Task: estimate the vdW-DF-C09 result for ZnHfN2 (space group P3m1).
Answer: cell volume (Z = 1) 48.02 Å³

Task: estimate the r2SCAN result for ZrPd9Cu2 (space group P4/mmm).
Answer: cell volume 178.0 Å³ and number of formula units Z 1

Q: What does MACE-MPA-0 (machine-learned potential) give for Ta5CrC6 (space group Cmmm)?
A: The cell volume (24 atoms) is 259.8 Å³.

Task: estimate the HSE06 result for InAlPSb (space group P3m1).
Answer: cell volume 109.5 Å³ and number of atoms in the cell 4